DFT results

According to r2SCAN, harmonic, Na2MgGeTe4 (I-42m) has a ratio of the lowest phonon gap's upper edge to its lower (1 if there is no gap) by r2SCAN of 1.3, a zero-point energy by r2SCAN of 21.2 meV per atom and a vibrational entropy at 298 K by r2SCAN of 363.2 J/(mol K).
In the lab, BN (P63mc) shows a heat capacity of 16.63 J/(mol K) (wurtzite, 298 K). According to DFT (r2SCAN), w-BN (P6_3mc, No. 186) has an isochoric heat capacity (50 K) of 0.0 J/(mol K), an isochoric heat capacity (100 K) of 0.8 J/(mol K), an isochoric heat capacity (200 K) of 6.6 J/(mol K), an isochoric heat capacity (298 K) of 15.8 J/(mol K), an isochoric heat capacity (600 K) of 35.4 J/(mol K) and an isochoric heat capacity (1000 K) of 43.8 J/(mol K).
At the PBEsol+DMFT level, Sn3Cu7Co2 (Imm2, No. 44) shows an electronic heat capacity coefficient γ of 22.58 mJ/(mol K²).
At the r2SCAN+rVV10 level, Bi2InBa7O2 (I4/mmm, No. 139) shows an energy above hull of 13 meV/atom, a cohesive energy of 4.01 eV/atom, a states at Fermi level of 0.12 per eV per atom, an unenhanced Sommerfeld coefficient of 3.5 mJ/(mol K²), a density of 5.98 g/cm³ and a formation energy with spin-orbit coupling of -1.588 eV/atom.